Crystal; Functional; Interfacial energy [J m⁻²]
ZrNi3 on 4H-SiC(000-1); r²SCAN; 0.94
C₄₉-TiSi₂ on a F-terminated diamond(100) substrate; r²SCAN; -2.72
Mo₂C on a BP(110) substrate; r²SCAN; 1.38
PdCu₃ on a 3C-SiC(110) substrate; r²SCAN; 1.87
LaPt₅ on a Ge(111) substrate; r²SCAN; -0.09
MoP on a GaN(101̄0) substrate; r²SCAN; 2.30
YAs on a Si(110) substrate; r²SCAN; 1.22
MnPt3 on c-BN(001); r²SCAN; 4.98